* Y2P4O13(110) (space group C2221), terminated by O (out of YPO2) over O, YPO (out of YPO2) and O: DFT-r2SCAN occupied surface-state energy referenced to the valence band top 1.17 eV, mean tensile surface stress (τ11 + τ22)/2 0.6 N/m
* LaSr2SbO6(10-1) (space group P21/c), terminated by O over O and O: DFT-r2SCAN occupied surface-state energy referenced to the valence band top 0.19 eV, lowest empty surface level below the bottom of the conduction band 1.06 eV, mean tensile surface stress (τ11 + τ22)/2 1.6 N/m
* ordered Ga0.25Al0.75P(210) (space group P-43m), terminated by a half layer of GaAl over 2 P: DFT-r2SCAN occupied surface-state energy referenced to the valence band top 0.23 eV, lowest empty surface level below the bottom of the conduction band 0.29 eV, mean tensile surface stress (τ11 + τ22)/2 1.6 N/m
* KDyC2O6(001) (space group C2/c), terminated by O over O and O: DFT-r2SCAN (remark: 4f levels left out) occupied surface-state energy referenced to the valence band top 0.17 eV, mean tensile surface stress (τ11 + τ22)/2 1.3 N/m
* CaSeO3 (calcium selenite) (space group P21/c), (10-1) surface, terminated by O over O and CaO: DFT-r2SCAN occupied surface-state energy referenced to the valence band top 0.43 eV, mean tensile surface stress (τ11 + τ22)/2 0.5 N/m
* BaCrSeO6 (space group C2), (10-1) surface, ending in O over BaCrSeO3: DFT-r2SCAN occupied surface-state energy referenced to the valence band top 0.53 eV, mean tensile surface stress (τ11 + τ22)/2 0.4 N/m
* Ti2Sc2O7(110) (space group C2/m), terminated by O over O and Sc: DFT-r2SCAN occupied surface-state energy referenced to the valence band top 0.71 eV, mean tensile surface stress (τ11 + τ22)/2 1.9 N/m
* olivine MgLiAsO4(010), terminated by a half layer of Li over O: DFT-r2SCAN occupied surface-state energy referenced to the valence band top 0.67 eV, mean tensile surface stress (τ11 + τ22)/2 -0.1 N/m